Computed values

Compound & Symmetry & System & Functional & Result \\
\hline
Na2O & Fm-3m & -1% uniaxial strain along [001] & optB88-vdW & energy relative to the unstrained structure 0.499 meV per atom; applied uniaxial stress (σ > 0 for tension) -1.028 GPa \\
In2Ga3AlN6 & Cm & -0.75% biaxial strain in the (100) plane & GFN1-xTB (tight binding) & energy relative to the unstrained structure 0.894 meV per atom; average in-plane normal stress (+ tensile, − compressive) -1.362 GPa \\
indium nitride & - & +3% biaxial strain in the (0001) plane & GFN1-xTB (tight binding) & energy relative to the unstrained structure 12.46 meV per atom; average in-plane normal stress (+ tensile, − compressive) 3.700 GPa \\
orthorhombic ZrTiSi$_2$ & Pmn2$_1$, orthorhombic & -1% biaxial strain in the (001) plane & PET-OMat-S (machine-learned potential) & energy relative to the unstrained structure 3.036 meV per atom; average in-plane normal stress (+ tensile, − compressive) -3.031 GPa \\